Calculated properties

formula, symmetry, case, theory, remark, result
VGaAsO, P4/nmm, -, DFT (r2SCAN), "metallic, and in good metals electrons carry most of the heat", "bulk-to-shear modulus ratio 2.82; P-wave velocity V_P 4.71 km/s; transverse wave speed c_T 2.31 km/s; Debye sound velocity v_D 2.60 km/s; Debye temperature θ_D 296 K; κ_L,min 0.76 W/(m K)"
CuSi2P3, Imm2, at 300 K, DFT (r2SCAN), -, frequency below which phonons contribute 50% of κ_L 56 cm-1; frequency below which phonons contribute 90% of κ_L 165 cm-1
Lu3ZrAs4, Cmmm, -, DFT (r2SCAN), -, lowest zone-center optical phonon frequency (negative if imaginary) 79.25 cm-1
CuC3NH4I, -, 2D sheet, DFT (r2SCAN), -, length of lattice vector a 4.253 Å; lattice parameter b 8.990 Å; thickness t measured between outermost atomic centres 5.438 Å
Sr2CaGe2N2, P2_1/m, -, DFT (r2SCAN), -, average Bader volume of Sr 19.6 Å^3; average Bader volume of Ca 14.0 Å^3; average Bader volume of Ge 29.3 Å^3; average Bader volume of N 18.8 Å^3
PbSiTe3, C2/m, -, r2SCAN+rVV10, -, occupation n_6s per Pb atom 1.9; Pb 6s-band center vs. VBM (occupied states) -7.61 eV; occupation n_6p per Pb atom 1.8; occupation n_3p per Si atom 2.5; occupation n_5s per Te atom 1.8; Te 5s-band center vs. VBM (occupied states) -10.59 eV
FeCo9Pt2, P3m1, -, DFT-PBEsol, -, DOS near E_F (about ±0.4 eV) 0.992 states/eV per atom; DOS spin polarization near E_F -49.72 %; largest on-site spin moment 2.643 μB
Hg4Ag5, I4/mmm, -, SevenNet-0 (machine-learned potential), -, elastic modulus C44 4.29 GPa; Poisson's ratio (Voigt–Reuss–Hill average) 0.465
CsNdTe2, R-3m, holes, r2SCAN + spin-orbit coupling, -, Seebeck coefficient at 600 K and a carrier concentration of 1e+18 cm⁻³ 514 μV/K; Seebeck coefficient at 600 K and a carrier concentration of 1e+19 cm⁻³ 320 μV/K; Seebeck coefficient at 600 K and a carrier concentration of 1e+20 cm⁻³ 150 μV/K; Seebeck coefficient at 600 K and a carrier concentration of 1e+21 cm⁻³ 56 μV/K
Ge7Se86S7 glass, -, -, r2SCAN with HSE06's shift, "a learned potential made the glass; this method failed a lab check: Tauc gap, between like materials", computed Tauc gap 1.532 eV
In_Si at the PtSi(110)/Si(111) interface, -, 1.3×10¹⁴/cm², DFT (r2SCAN), an idealized interface; this method failed its lab check, "E(Si site, bulk PtSi) − E(main interface site) 0.94 eV"
MoSTe, -, "point defect Re_Mo (8-fold site) in a sheet, on 1 of 12 sublattice sites", DFT-PBEsol, -, workfunction 4.05 eV
Hf2MnAu, P4/mmm, -, DFT (r2SCAN), -, Néel temperature T_N 1260 K; mean-field ordering temperature 1800 K; θ_CW 1610 K; magnon energy bandwidth 702 meV; max. magnon speed 46 km/s
NaCl-type calcium selenide, -, hole-type charge carriers, HSE06 + spin-orbit coupling, -, Seebeck coefficient at 300 K and a carrier concentration of 1e+18 cm⁻³ 481 μV/K; Seebeck coefficient at 300 K and a carrier concentration of 1e+19 cm⁻³ 286 μV/K; Seebeck coefficient at 300 K and a carrier concentration of 1e+20 cm⁻³ 114 μV/K; Seebeck coefficient at 300 K and a carrier concentration of 1e+21 cm⁻³ 31 μV/K
Mg5Zn3, Cmmm, -, DFT (r2SCAN), -, plasma frequency 7.32 eV; RMS Fermi velocity 11.0 ×10⁵ m/s; ρ·λ 10.5 ×10⁻¹⁶ Ω m²; min. plasma freq. 7.25 eV; maximum plasma frequency 7.39 eV; product of bulk resistivity and mean free path (ρ_0λ) along the optimal axis 10.3 ×10⁻¹⁶ Ω m²
CaY2Al9, R-3m, -, DFT (r2SCAN), -, product of resistivity and electron mean free path along the least favourable axis 24.8 ×10⁻¹⁶ Ω m²